DFT results

Within DFT-r2SCAN, Si2BP in R3m (temperature: 300, grain: 20) is found to have a share of the heat-carrying phonons' scattering that is by four-phonon collisions at 300 K by the Boltzmann equation in r2SCAN of 4.7 % and a free path beyond which half of the heat is carried at 300 K by the Boltzmann equation in r2SCAN of 119.6 nm.

O6 Sn1 V2 in P4<sub>2</sub>/mnm, #136 (temperature: 300, grain: 20) was studied in DFT-r2SCAN, where its share of the heat-carrying phonons' scattering that is by four-phonon collisions at 300 K by the Boltzmann equation in r2SCAN equals 9.5 % and its free path beyond which half of the heat is carried at 300 K by the Boltzmann equation in r2SCAN equals 12.7 nm.